Calculated properties

Sr6Se5 [C2/m, monoclinic]
functional: r2SCAN + spin-orbit coupling
remark: The undoped crystal's own electrons and holes change the coefficient by 10 μV/K or more up to 10¹⁸ per cm³ at 300 K, up to 10²⁰ at 600 K and up to 10²⁰ at 900 K, and the second set's often at heavier doping and lower temperature too. Those values, of which some even have their sign reversed, hang on the gap, and on giving electrons and holes the same relaxation time. r2SCAN usually makes a gap too narrow. HSE06 gives these bands a gap of 0.71 eV
undoped conductivity over relaxation time (300 K): 0.0020 ×10¹⁸ per Ω m s
undoped conductivity over relaxation time (600 K): 0.31 ×10¹⁸ per Ω m s
undoped conductivity over relaxation time (900 K): 1.9 ×10¹⁸ per Ω m s

CaAl2Si2-type BaCd2As2 [P-3m1, trigonal], O dopant on an As site (O_As)
functional: r2SCAN+rVV10 with HSE06 band edges
remark: further charges may be stable
zero phonon line (electron capture at charge 0): 0.54 eV
relaxation energy (electron capture at charge 0): 0.38 eV
mean phonon energy (electron capture at charge 0): 15 meV
lower bound on the Huang Rhys factor (electron capture at charge 0): 25.5
classical barrier to nonradiative capture (electron capture at charge 0): 0.02 eV

CrGe2F6 [P-1]
functional: MS1
theoretical band gap: 1.28 eV

Zn3BeTe4 [P-43m, cubic], Te on the Zn site (Te_Zn)
functional: r2SCAN+rVV10 with HSE06 band edges
transition level above valence band (+2/+1): 0.23 eV
transition level below conduction band (+2/+1): 2.55 eV
transition level above valence band (+1/0): 0.56 eV
transition level below conduction band (+1/0): 2.21 eV
transition level above valence band (0/-1): 1.47 eV
transition level below conduction band (0/-1): 1.31 eV